With DFT-PBEsol, we obtain for hexagonal BiTeF (space group P63mc) an elastic constant C13 of 17.46 GPa, an elastic constant C33 of 26.09 GPa, an elastic constant C44 of 2.91 GPa and a Poisson's ratio (Hill average) of 0.350.

With hybrid DFT (HSE06), we obtain for CaYPt2 (space group P4/mmm) an elastic constant C13 of 52.96 GPa, an elastic constant C33 of 126.6 GPa, an elastic constant C44 of 33.46 GPa, a Poisson's ratio (Hill average) of 0.304, a longitudinal speed of sound in a polycrystal of 3.567 km/s and a transverse speed of sound in a polycrystal of 1.892 km/s.

With DFT (r2SCAN), we obtain for tetragonal BaMnAs (space group P4/nmm) (remark: doubtful: it relaxed to a cell whose proportions differ from the given one's by over 8%) an elastic constant C13 of 11.18 GPa, an elastic constant C33 of 26.66 GPa, an elastic constant C44 of 6.64 GPa, a largest spin moment on one atom of 4.201 μB and a Poisson's ratio (Hill average) of 0.249.

With DFT-PBEsol, we obtain for tetragonal CdMg2SeTe2 (space group I-4m2) an elastic constant C13 of 35.90 GPa, an elastic constant C33 of 46.21 GPa, an elastic constant C44 of 18.92 GPa, a Poisson's ratio (Hill average) of 0.354, a longitudinal speed of sound in a polycrystal of 3.656 km/s and a transverse speed of sound in a polycrystal of 1.738 km/s.

Calculations on trigonal CaMg7O8 (space group P3m1) with DFT-PBEsol yield an elastic constant C13 of 94.99 GPa, an elastic constant C33 of 84.47 GPa, an elastic constant C44 of 58.29 GPa, a Poisson's ratio (Hill average) of 0.354, a longitudinal speed of sound in a polycrystal of 7.011 km/s and a transverse speed of sound in a polycrystal of 3.337 km/s.

Calculations on trigonal TaCrSiC3 (space group P3m1) with DFT-PBEsol yield an elastic constant C13 of 121.1 GPa, an elastic constant C33 of 338.2 GPa, an elastic constant C44 of 37.62 GPa, a largest spin moment on one atom of 1.256 μB, a Poisson's ratio (Hill average) of 0.340 and a longitudinal speed of sound in a polycrystal of 6.593 km/s.